| Formula | Symmetry | Case | Functional | Remark | Result | lab value |
|---|---|---|---|---|---|---|
| Mg7Zn3 | C2/m | - | r²SCAN | metallic, and in good metals electrons carry most of the heat | Pugh's ratio B/G 2.81; v_l 4.70 km/s; S-wave velocity V_S 2.31 km/s; mean acoustic wave velocity 2.59 km/s; Debye temperature θ_D 287 K; minimum lattice contribution to the thermal conductivity 0.72 W m-1 K-1 | Mg7Zn3 (amorphous, metallic glass): Debye temperature = 329 K (6 K, high-temperature limit, from second moment of generalized frequency distribution, inelastic neutron scattering) |
| germanium dioxide (GeO2) | Ama2 | evaluated at temperature T = 300 K | r²SCAN | - | force from third-order IFCs as % of that from second-order IFCs at classical thermal displacements 15 | - |
| Ba1 Cu2 Zn3 | P6/mmm | - | r²SCAN | - | interband imaginary permittivity ε″ at 0.5 eV 73; interband imaginary permittivity ε″ at 0.75 eV 42; interband imaginary permittivity ε″ at 1 eV 35; interband imaginary permittivity ε″ at 1.25 eV 28; interband imaginary permittivity ε″ at 1.5 eV 15; interband imaginary permittivity ε″ at 2 eV 14 | - |
| silicon (Si) | - | Gd on a lattice site | r2SCAN with HSE06 band edges | - | emission FWHM at 300 K for hole capture in charge state -1 0.26 eV | - |
| cubic rhodium(100) deposited on tetragonal BaZrN2(001) | - | - | r2SCAN+rVV10 | - | shortest distance across the interface 1.94 Å; interface dipole potential step ΔV 3.54 eV | - |
| Ni1 Ti1 Zr1 | Pnma | - | r²SCAN | - | shortest Ti–Ni distance 2.44 Å; shortest Zr–Ni distance 2.57 Å | - |
| Cr4 Li3 O8 | R-3m | - | r2SCAN+U | - | E_above_hull 40 meV atom⁻¹; mass density 4.24 g/cm3 | - |
| Sb2 Sc1 Y1 Zr2 | I4mm | - | r²SCAN | - | plasma energy 3.24 eV; square root of the mean-square Fermi velocity 3.20 ×10⁵ m/s; resistivity–mean free path product (ρλ) 17.2 ×10⁻¹⁶ Ω m²; ħω_p,min 2.59 eV; ħω_p (max) 3.52 eV; ρλ along the most favorable axis 14.7 ×10⁻¹⁶ Ω m² | - |